First-principles data

Crystal; Symmetry; System; Functional; Remark; Result
SrYSe₂F (100) surface; P4/nmm; 8.1 Å slab; optB88-vdW; doubtful: it includes the strain energy of another functional's geometry; surface energy 0.8 J/m²
Ti3Ta4Nb4; C2/m; -; r2SCAN meta-GGA; -; "reflectance (450 nm) 49 %; reflectance (550 nm) 46 %; reflectance (633 nm) 56 %; reflectance (650 nm) 60 %"
trigonal Ag₂F(10-10) on cubic YSe(100); -; -; r2SCAN+rVV10; -; "work of separation 2.75 J/m²; shortest distance across 2.17 Å; contact potential 2.31 eV"
NaCuSe; Cmme; +2% biaxial strain in the (001) plane, other dimensions held; HSE06+BSE; -; "binding energy of the lowest direct exciton 0.523 eV; reflectance at 589 nm 19.41 %; refractive index at 589 nm 2.575"
Ba₂NiReO₆; Fm-3m; -; r2SCAN meta-GGA; -; volume 13 Å³ per atom
MgTiTa; P4/nmm; -; HSE06 hybrid DFT; -; calculated band gap 0.0 eV
Co5Al4Ge; P4/mmm; (001) surface, ending in half a plane of Ge over Co; r2SCAN meta-GGA; -; tensile surface stress averaged over directions 5.0 N/m
Sr3N2; R-3c; -; CAM-B3LYP; -; volume 23 Å³ per atom
Ca2Pt3Al4Ge; P-4m2; -; r2SCAN meta-GGA; -; "interband ε2 (0.5 eV) 79; interband ε2 (0.75 eV) 44; interband ε2 (1 eV) 33; interband ε2 (1.25 eV) 28; interband ε2 (1.5 eV) 20; interband ε2 (2 eV) 20"
C4HBr2NO2; P21/c; -; r2SCAN+rVV10 shifted to the HSE06 gap; -; "refractive index at 589 nm (at 34° from c) 1.57; refractive index at 589 nm (along b) 2.13; refractive index at 589 nm (at 42° from a) 2.15"
MnRh₂Ir₅; I4/mmm; -; r2SCAN meta-GGA; -; "unscreened plasma energy of free electrons 5.92 eV; least unscreened plasma energy over polarisations 4.44 eV; plasmonic quality −ε1/ε2 at 633 nm 0.57; sunlight absorbed by an opaque piece 23 %; daylight through a 10 nm film 9 %; width of hyperbolic range 0.00 eV"
K₂Li₄BiSb; Pmm2; -; HSE06 hybrid DFT; -; calculated band gap 1.1 eV